DFT results

When MgI (P3̄m1) is calculated with r²SCAN+rVV10, the unit cell volume (4 atoms) is 146.3 Å³. We ran rigid-ion Morse (force field) on Zr₂SrBaO₆ (R3m) (remark: doubtful) and found that its conventional cell volume (hexagonal axes) is 437.6 Å³ and its number of atoms in the cell is 30. When In5GaAs2Sb4 (C2) is calculated with r²SCAN+D3(BJ)-ATM+SOC, the conventional cell volume is 752.2 Å³, the number of atoms in the cell is 24 and the volume per atom is 31.34 Å³. When fcc Fe (Fm-3m) is calculated with r²SCAN, the cell volume V (4 atoms) is 48.56 Å³. When Mg4As2O9 (P-3) is calculated with GGA-PBE, the cell volume is 304.8 Å³, the number of formula units Z is 2 and the volume per atom is 10.16 Å³. We ran GGA-PBEsol on Hf3TaSn2B4 (P3m1) and found that its cell volume V (10 atoms) is 140.4 Å³. When Ni₃CoHf₂Si₄ (C222) is calculated with GGA-PBE, the unit-cell volume (20 atoms) is 271.6 Å³. When Au₆Ba₂Ge₃ (P6̄2m) is calculated with PET-OMAD-S (machine-learned potential), the conventional cell volume (Z = 1) is 245.2 Å³. We ran MACE-MPA-0 (machine-learned potential) on GaMnTa (I4mm) (remark: doubtful: it relaxed to a cell whose proportions differ from the given one's by over 8%) and found that its volume of the conventional unit cell (6 atoms) is 86.54 Å³. When Mg4CdSe5 (R3m) is calculated with GGA-PBE, the unit cell volume (hexagonal axes, 30 atoms) is 824.2 Å³. When ThNiIn (P-62m) is calculated with r²SCAN, the conventional cell volume (Z = 3) is 192.9 Å³ and the volume per atom is 21.43 Å³. We ran r²SCAN on GaIn₂La₃ (P3̄m1) and found that its conventional cell volume is 177.6 Å³ and its number of atoms in the cell is 6.